Simulation summary

compound & space group & case & theory & remark & result \\
\hline
monoclinic In1 Se3 Si1 & C2/m & hydrogen interstitial (H$_\text{i}$) & r2SCAN+rVV10 with HSE06 band edges & - & transition level above valence band (+1/-1) 0.65 eV; transition level below conduction band (+1/-1) 0.61 eV \\
tetragonal In4 Sb2 Se1 Sn1 & I-42m & - & DFT (PBEsol) & without LO-TO splitting & top optical phonon 183 cm-1 \\
Co3Al3Si & R-3m & - & DFT (r2SCAN) & - & colour CIELAB (L*) 74; colour CIELAB (b*) 13; colour CIELAB (C*) 13 \\
Rb3Y2ScO6 & C2/m & - & DFT (r2SCAN) & - & distance to the next valence band 0.00 eV \\
cubic Ag1 Au1 Ca2 & Fm-3m & - & LDA+SOC & - & volume 22.1 Å³/atom \\
tetragonal Mo5 Ta1 W2 & I4/mmm & - & hybrid DFT (HSE06) & - & volume 15.8 Å³/atom \\
Pb2CrF7 & P21/c & - & r2SCAN+U & - & energy above hull 0.0 meV/atom; density 6.83 g/cm³; formation energy with spin-orbit coupling -2.715 eV/atom \\
Ni$_3$S$_2$(01-12) [R32] deposited on Bi$_2$MgO$_6$(110) [P4$_2$/mnm] & - & - & r2SCAN+rVV10 & this method failed a lab check: work of separation & work of separation 2.63 J/m² \\
hexagonal Ag1 Se1 Tl1 & P-6m2 & - & r2SCAN+rVV10 & - & nearest neighbours (Ag–Se) 2.60 Å; nearest neighbours (Tl–Se) 3.41 Å \\
tetragonal Cu2 Mo1 O6 & P4$_2$/mnm & - & DFT (r2SCAN) & - & volume 10.2 Å³/atom \\
trigonal Cl6 Np1 Rb1 Sr1 & P-31c & - & r2SCAN+rVV10 & - & net moment 0.00 μB/atom \\
orthorhombic Ca1 Ir1 Sn2 & Cmcm & - & DFT (r2SCAN) & - & interband ε2 (0.5 eV) 43; interband ε2 (0.75 eV) 26; interband ε2 (1 eV) 15; interband ε2 (1.25 eV) 18; interband ε2 (1.5 eV) 19; interband ε2 (2 eV) 15 \\
monoclinic Cl4 Cs1 In1 Mn1 & P2$_1$/m & - & r2SCAN+U+rVV10 & - & distance to the next valence band of its spin 0.03 eV \\
monoclinic Au1 Cu4 Ni1 & C2/m & - & DFT (r2SCAN) & - & electrons per atom (filled shells, Ni 3d) 9.0; band centre from the Fermi level (filled shells, Ni 3d) -1.23 eV; electrons per atom (filled shells, Cu 3d) 9.8; band centre from the Fermi level (filled shells, Cu 3d) -2.76 eV; electrons per atom (filled shells, Au 5d) 9.7; band centre from the Fermi level (filled shells, Au 5d) -5.17 eV \\
trigonal Mn1 Ni3 Y2 & P-3m1 & - & DFT (r2SCAN) & - & bulk modulus 100 GPa \\
HP-clinoenstatite magnesium metasilicate & - & -2.25% equibiaxial strain in (001), other strain components zero & AM05 & - & energy relative to the unstrained cell 10.01 meV/atom; mean in-plane stress, positive in tension -6.914 GPa \\